Formula; Space group; System; Functional; Remark; Result
Sr2Pd4CuSb3; P-4m2; -; r2SCAN; -; crystallographic density Dx 7.73 g/cm³
Ti3Te4; #12; -; r2SCAN; -; "crystallographic density Dx 6.19 g/cm³; signed distance to the hull of all other phases (positive above) -21 meV atom⁻¹; atomization energy per atom 4.17 eV/atom; total DOS at the Fermi energy 0.51 per eV per atom"
Ge0.2Si0.22Te0.58 glass; -; -; r²SCAN+rVV10; a learned potential made the glass; mass density ρm 4.73 g/cm³
Be2InSi2N5; #4; -; r2SCAN; -; "crystallographic density Dx 4.51 g/cm³; signed distance to the hull of all other phases (positive above) 86 meV atom⁻¹; atomization energy per atom 5.38 eV/atom"
SrCoRh; #129; -; r2SCAN; -; "crystallographic density Dx 6.22 g/cm³; signed distance to the hull of all other phases (positive above) 140 meV atom⁻¹; atomization energy per atom 4.01 eV/atom; total DOS at the Fermi energy 0.39 per eV per atom"
SnWO4; C2/c; -; r2SCAN; -; "crystallographic density Dx 6.82 g/cm³; signed distance to the hull of all other phases (positive above) 75 meV atom⁻¹; atomization energy per atom 5.71 eV/atom"
Ti6CrFe14AlSi6; #148; -; r2SCAN; -; "crystallographic density Dx 6.95 g/cm³; signed distance to the hull of all other phases (positive above) 41 meV atom⁻¹; atomization energy per atom 5.02 eV/atom"
YRu2Si2; #139; -; r²SCAN+rVV10; -; "crystallographic density Dx 7.02 g/cm³; signed distance to the hull of all other phases (positive above) -168 meV atom⁻¹; atomization energy per atom 6.44 eV/atom; total DOS at the Fermi energy 0.42 per eV per atom"
SbAsTe3; C2/m; -; r²SCAN+rVV10; -; "crystallographic density Dx 6.12 g/cm³; signed distance to the hull of all other phases (positive above) 16 meV atom⁻¹; atomization energy per atom 2.73 eV/atom"
Nb36Ga17C18P; #187; -; r2SCAN; -; "crystallographic density Dx 7.65 g/cm³; signed distance to the hull of all other phases (positive above) 12 meV atom⁻¹; atomization energy per atom 6.45 eV/atom; total DOS at the Fermi energy 0.39 per eV per atom"
Ni3Pt5; #65; -; r2SCAN; -; crystallographic density Dx 17.4 g/cm³
Sc2Ti2V3W5B8C4; #38; -; PBEsol; -; "crystallographic density Dx 9.39 g/cm³; signed distance to the hull of all other phases (positive above) 26 meV atom⁻¹; total DOS at the Fermi energy 0.43 per eV per atom"
Ca3Sc4O8; R-3m; -; r2SCAN; -; "crystallographic density Dx 3.75 g/cm³; signed distance to the hull of all other phases (positive above) 87 meV atom⁻¹; atomization energy per atom 6.36 eV/atom; total DOS at the Fermi energy 0.24 per eV per atom"
petedunnite (CaZnSi2O6); C2/c; -; r2SCAN; -; "crystallographic density Dx 3.85 g/cm³; signed distance to the hull of all other phases (positive above) 9 meV atom⁻¹; atomization energy per atom 5.85 eV/atom"
SrCaFeNbO6; #9; -; r2SCAN; -; "crystallographic density Dx 5.08 g/cm³; signed distance to the hull of all other phases (positive above) 20 meV atom⁻¹; atomization energy per atom 6.05 eV/atom"
Hf2TiO6; P42/mnm; -; r²SCAN+rVV10; -; "crystallographic density Dx 7.87 g/cm³; signed distance to the hull of all other phases (positive above) 57 meV atom⁻¹; atomization energy per atom 7.58 eV/atom"
CaNi15Zn24; #2; -; r2SCAN; -; "crystallographic density Dx 8.05 g/cm³; signed distance to the hull of all other phases (positive above) 52 meV atom⁻¹; atomization energy per atom 2.88 eV/atom; total DOS at the Fermi energy 0.29 per eV per atom"
SrMn2N3; #63; -; r2SCAN; -; "crystallographic density Dx 4.801 g/cm³; mean nearest-neighbour distance 1.977 Å; unit-cell parameter a 7.458 Å; cell length b 9.500 Å; cell parameter along the c axis 4.677 Å; mean Sr-site bond distance (CN = 18) 3.174 Å"
BaNb2F11; Ibam; -; r2SCAN; -; crystallographic density Dx 3.74 g/cm³
BaCo2GeO6; #162; without spin polarization; r²SCAN+U; -; crystallographic density Dx 5.33 g/cm³
NbMoN; #31; -; r2SCAN; -; "crystallographic density Dx 8.798 g/cm³; mean nearest-neighbour distance 2.091 Å; unit-cell parameter a 2.981 Å; cell length b 5.269 Å; cell parameter along the c axis 4.876 Å; mean Nb-site bond distance (CN = 3) 2.157 Å"
HfPo2O6; P42/mnm; -; r2SCAN; -; "crystallographic density Dx 8.79 g/cm³; signed distance to the hull of all other phases (positive above) 82 meV atom⁻¹; atomization energy per atom 4.99 eV/atom"
LaZn3P3; P63/mmc; -; r2SCAN; -; crystallographic density Dx 4.96 g/cm³
In2Ta3S6; #189; -; r²SCAN+rVV10; -; "crystallographic density Dx 7.05 g/cm³; signed distance to the hull of all other phases (positive above) 42 meV atom⁻¹; atomization energy per atom 5.44 eV/atom; total DOS at the Fermi energy 0.25 per eV per atom"